At the rigid-ion Morse (force field) level, Ca5ZnO6 (P-6m2) shows a unit cell volume (12 atoms) of 191.7 Å³ and a volume per atom of 15.98 Å³.
According to PBE, NaLaO2 (I41/amd) has a unit cell volume (Z = 4) of 269.4 Å³.
According to SevenNet-0+D3(BJ) (machine-learned potential), YBiTe$_3$ (#160) has a unit cell volume (hexagonal axes) of 499.7 Å³ and a number of atoms in the cell of 15.
According to r²SCAN, Mg$_2$CdSe$_3$ (#9) has a unit cell volume of 648.7 Å³, a number of atoms in the cell of 24 and a volume per atom of 27.03 Å³.
At the r2SCAN+D4 level, ScH2(BH4) (Pban) shows a unit cell volume (Z = 2) of 113.4 Å³.
According to HSE06, CuGeAsSe (#31) has a unit cell volume of 175.5 Å³ and a number of formula units Z of 2.
At the PBE level, Ta$_2$FeB$_2$ (#127) shows a unit cell volume of 113.3 Å³ and a number of formula units Z of 2.
At the BLYP level, HfCo2Au (P4/mmm) shows a unit cell volume of 60.41 Å³ and a number of atoms in the cell of 4.
At the r²SCAN level, LaP$_3$N$_6$ (#205) shows a unit cell volume (Z = 8) of 1024 Å³.
At the r²SCAN level, Li$_2$PdSn (#225) shows a unit cell volume (Z = 4) of 242.7 Å³.
At the PBEsol level, GaBNSb (#31) shows a unit cell volume of 117.3 Å³ and a number of formula units Z of 2.
According to PBEsol, U$_2$Pt$_2$Sn (#127) has a unit cell volume of 211.9 Å³ and a number of atoms in the cell of 10.
According to r2SCAN+rVV10, Rb$_3$Ce$_3$ThSe$_8$ (#166) has a unit cell volume (hexagonal axes) of 1574 Å³ and a number of atoms in the cell of 45.
According to PBE, Nb6PtAl (Pm-3) has a unit cell volume of 139.5 Å³ and a number of atoms in the cell of 8.
According to r2SCAN-L, Sc3CuZn2CdSi2 (Amm2) has a unit cell volume of 306.7 Å³ and a number of formula units Z of 2.
According to r2SCAN+SOC, ZrTi$_3$Ta$_4$Si$_4$ (#107) has a unit cell volume of 406.7 Å³, a number of formula units Z of 2 and a volume per atom of 16.95 Å³.
According to MACE-MPA-0 (machine-learned potential), hexagonal SmCo₃B₂ (P6/mmm, hexagonal) has a unit cell volume of 66.00 Å³ and a number of atoms in the cell of 6.
According to PBE, tetragonal NdFe₄Ga₈ (I4/mmm, tetragonal) has a unit cell volume (Z = 2) of 393.6 Å³.
According to mBEEF, AuAgCu$_6$In$_4$ (#156) has a unit cell volume (Z = 1) of 189.5 Å³.
According to HSE06, Na$_9$Sm$_6$NbO$_{16}$ (#10) has a unit cell volume of 908.2 Å³ and a number of formula units Z of 2.
According to PBEsol, CsTaF6 (R-3m) has a unit cell volume (hexagonal axes, Z = 3) of 467.3 Å³.
According to AM05, Cs6AgAuS2 (P-6m2) has a unit cell volume (10 atoms) of 528.5 Å³.
According to r2SCAN+rVV10, BeAl2Ge2As4 (C2) has a unit cell volume (144 atoms) of 3074 Å³.
According to PBE, L12 ScAl$_3$ has a unit cell volume (Z = 1) of 69.15 Å³ and a volume per atom of 17.29 Å³.